HSE run on lithium metagermanate (Li2GeO3) (Cmc2_1) finished: unit cell volume (24 atoms) = 254.9 Å³
GGA-PBE run on Ag3F13 (P1) finished: unit cell volume = 284.3 Å³, number of atoms in the cell = 16
r²SCAN run on EuOs2P2 (I4/mmm) finished: unit cell volume (10 atoms) = 176.6 Å³
r2SCAN+D3(BJ) run on bismuth selenobromide (BiSeBr) (P6_3mc) finished: unit cell volume = 190.1 Å³, number of atoms in the cell = 6
GGA-PBEsol run on Co5AlCu (I4mm) finished: unit cell volume (Z = 2) = 152.0 Å³
PBE+D3(BJ) run on BiSb3Se3Te3 (Cm) finished: unit cell volume (Z = 2) = 587.4 Å³, volume per atom = 29.37 Å³
GGA-PBEsol run on Sc2AsTe (R-3m) finished: unit cell volume (hexagonal axes, 12 atoms) = 265.8 Å³
GGA-PBEsol run on MnZn2 (P4/mmm) (remark: not the ground state) finished: unit cell volume = 48.22 Å³, number of formula units Z = 1, volume per atom = 16.07 Å³
GGA-PBE run on Hg2TeS (R-3m) finished: unit cell volume (hexagonal axes) = 291.4 Å³, number of formula units Z = 3
PET-OMat-S (machine-learned potential) run on LaTi2Ni (P4/mmm) finished: unit cell volume (Z = 1) = 76.18 Å³, volume per atom = 19.04 Å³
r²SCAN run on LiMg2Ga4 (I4/mmm) finished: unit cell volume = 246.1 Å³, number of atoms in the cell = 14, volume per atom = 17.58 Å³
HSE run on SrMgCd2Zn2 (P-3m1) finished: unit cell volume = 143.8 Å³, number of formula units Z = 1